{"compound": "BaEuFe2O5", "space_group": "P4/mmm, #123", "method": "r2SCAN", "net magnetic moment per formula unit [μB]": 0.00}
{"compound": "Hf2N2Te", "space_group": "P-3m1, #164", "method": "PBEsol", "magnetic moment per formula unit [μB]": 0.00}
{"compound": "Ta2V4Ga3N3", "space_group": "C2/c, #15", "method": "r2SCAN", "magnetic moment [μB/formula unit]": 0.00}
{"compound": "BaNiN", "space_group": "Pnma, #62", "method": "r2SCAN", "total magnetic moment per formula unit [μB]": 0.00}
{"compound": "Fr3NpCl6", "space_group": "C2/m, #12", "method": "r2SCAN+U", "net magnetic moment [μB/formula unit]": 4.0}
{"compound": "CsTmCdTe3", "space_group": "Cmcm, #63", "method": "r2SCAN+rVV10", "remark": "4f moments left out", "total spin moment [μB per formula unit]": 0.00}
{"compound": "YGe2", "space_group": "I41/amd, #141", "method": "r2SCAN", "magnetic moment per formula unit [μB]": 0.00}
{"compound": "kesterite silver zinc tin sulfide", "method": "r2SCAN+rVV10", "magnetic moment per formula unit [μB]": 0.00}
{"compound": "TiNbSn2", "space_group": "R-3m", "method": "r2SCAN", "magnetic moment per formula unit [μB]": 0.00}
{"compound": "Ir2ZnTe", "space_group": "P4/nmm, #129", "method": "r2SCAN", "net magnetic moment per formula unit [μB]": 0.00}
{"compound": "CdCrSi4O10", "space_group": "P4/ncc, #130", "method": "r2SCAN", "remark": "another spin order may be lower", "net magnetic moment [μB per formula unit]": 4.0}
{"compound": "Ra2PbTeO6", "space_group": "R-3", "method": "r2SCAN", "magnetic moment per formula unit [μB]": 0.00}